Simulation summary

Q: What does PBEsol against the same mixture give for hexagonal NbNi5Ga4 [P63/mmc] (compare: mixture)?
A: The ΔE vs. competing-phase mixture (PBEsol) is 15 meV atom⁻¹.

Q: What does PBE+D3(BJ) give for monoclinic Hg3S2Te [C2] (+1.2% biaxial strain in the (100) plane)?
A: The calculated direct band gap is 0.638 eV.

Q: What does r2SCAN+rVV10 give for BaFe2S4 [Imm2]?
A: The mean atomic volume is 25.5 Å3/atom.

Q: What does at 0 K, r2SCAN give for RbSeO2F [Pc]?
A: The largest clamped electro-optic coefficient is 16.00 pm/V, the largest product of refractive index cubed and clamped Pockels coefficient is 73.8 pm/V and the n³r^S/ε in the optimum orientation (ε ∥ applied field) is 6.95 pm/V.

Task: estimate the r2SCAN result for LiPt [Fd-3m].
Answer: largest site-resolved magnetic moment 0.07 Bohr magnetons, net magnetization 0.03 T and Fermi-level spin polarization magnitude 14 %

Q: What does PBEsol give for diamond-cubic Ge (at 0.5 GPa)?
A: The polycrystalline longitudinal sound velocity is 5.040 km/s, the transverse sound velocity vt of the polycrystalline aggregate is 3.025 km/s and the elastic Debye temperature θD is 352.2 K.
Experimentally, Ge (Fd-3m) at ambient pressure has a longitudinal speed of sound of 5400 m/s. Experimentally, Ge (cubic, Fd-3m) at ambient pressure has a transverse speed of sound of 3.2 km/s. Experimentally, Ge (diamond structure, Fd-3m) at ambient pressure has a Debye temperature of 370 K (approximate value).

Task: estimate the r2SCAN result for tetragonal ThZr2H7 [I41md].
Answer: mean atomic volume 9.7 Å3/atom

Q: What does r2SCAN give for trigonal PrMn2As3O12 [P3]?
A: The E_form is -1.92 eV atom⁻¹.

Q: What does rev-vdW-DF2 give for cubic Zr6AlSn [Pm-3] (remark: doubtful: it includes the strain energy of another functional's geometry)?
A: The E_form is -0.29 eV atom⁻¹.

Task: estimate the PBE result for hexagonal CePtSb [P63mc].
Answer: total magnetic moment per atom 0.33 Bohr magnetons per atom

Q: What does PET-OMat-S (machine-learned potential) give for Ni6Cd2HgPb3 [P-6m2]?
A: The bulk modulus is 94 GPa.

Task: estimate the Boltzmann equation in PET-MAD, on a structure that the potential relaxed and DFT didn't result for orthorhombic MgO2 [Pnnm] (temperature: 300).
Answer: mean LTC at 300 K (phonon Boltzmann equation, machine-learned force field) 40.00 W m⁻¹ K⁻¹, maximum directional lattice thermal conductivity κ_lat at T = 300 K (BTE with MLIP force constants) 53.42 W m⁻¹ K⁻¹, min. principal κL (300 K, BTE, MLIP) 32.22 W m⁻¹ K⁻¹, κph anisotropy ratio (max/min, 300 K, MLFF + BTE) 1.66, orientation-averaged phonon thermal conductivity at 300 K excluding phonon-isotope scattering (BTE with MLIP force constants) 42.09 W m⁻¹ K⁻¹ and mean frequency-normalised phonon linewidth at 300 K from MLIP-based Boltzmann transport 0.8 %